[r2SCAN] MnNdSi (space group P4/nmm): volume of the conventional unit cell (Z = 2) = 125.9 Å³
[SevenNet-0 (machine-learned potential)] ScYLa2O6 (space group R3): volume of the conventional unit cell (hexagonal axes, 30 atoms) = 465.8 Å³
[PBEsol] TaVMo2 (space group Cmmm): volume of the conventional unit cell = 121.9 Å³, number of formula units Z = 2
[r2SCAN] YCaLiF6 (space group P-3): volume of the conventional unit cell = 205.6 Å³, number of atoms in the cell = 18
[r2SCAN] NiSe (space group R3m): volume of the conventional unit cell (hexagonal axes) = 287.6 Å³, number of atoms in the cell = 18
[PBEsol] BaIr2B2 (space group I4/mmm): volume of the conventional unit cell (10 atoms) = 172.9 Å³
[r2SCAN] Al4IrCaSi2 (space group P4/mmm): volume of the conventional unit cell (8 atoms) = 143.5 Å³
[PBE] ZrSiC2 (space group R3m): volume of the conventional unit cell (hexagonal axes) = 161.6 Å³, number of formula units Z = 3
[r²SCAN+rVV10] C4H6ClN3Zn (space group P21/c): volume of the conventional unit cell = 652.8 Å³, number of formula units Z = 4
[rVV10] Ge4SSe3 (space group Pm): volume of the conventional unit cell = 195.2 Å³, number of atoms in the cell = 8, volume per atom = 24.40 Å³
[PET-OMat-S (machine-learned potential)] GaInSc2N4 (space group R3m): volume of the conventional unit cell (hexagonal axes) = 275.3 Å³, number of atoms in the cell = 24
[PBEsol] CrTa3 (space group P4/mmm): volume of the conventional unit cell = 64.17 Å³, number of atoms in the cell = 4
[r²SCAN+U+rVV10] Sn3Ti5F30 (space group P1): volume of the conventional unit cell (Z = 1) = 607.6 Å³
[r²SCAN+rVV10] chalcopyrite GaLiTe2: volume of the conventional unit cell = 471.7 Å³, number of formula units Z = 4, volume per atom = 29.48 Å³
[HSE06] Lu3Si5N9O (space group Pbcm): volume of the conventional unit cell = 834.0 Å³, number of formula units Z = 4
[r2SCAN] TaNbN2 (space group P-6m2): volume of the conventional unit cell = 130.1 Å³, number of formula units Z = 3
[TM] cubic Li3Sb: volume of the conventional unit cell = 267.7 Å³, number of atoms in the cell = 16
[r2SCAN] In4Bi3Se (space group I-42m): volume of the conventional unit cell = 600.6 Å³, number of formula units Z = 2
[r2SCAN] Pd9La2Sr (space group R-3m): volume of the conventional unit cell (hexagonal axes) = 694.1 Å³, number of formula units Z = 3, volume per atom = 19.28 Å³
[r2SCAN] Cu4Ru2Ba2As5 (space group I4/mmm): volume of the conventional unit cell (Z = 2) = 517.7 Å³
[PBEsol] RhNaRb2Cl6 (space group P-3m1): volume of the conventional unit cell (10 atoms) = 277.0 Å³
[MACE-MPA-0 (machine-learned potential)] Al3CuRu (space group I4mm): volume of the conventional unit cell = 135.9 Å³, number of atoms in the cell = 10, volume per atom = 13.59 Å³
[PBE] Ag4SO (space group P-43m): volume of the conventional unit cell (6 atoms) = 133.5 Å³
[r2SCAN] RhCoLa5 (space group P21/m): volume of the conventional unit cell (Z = 2) = 444.8 Å³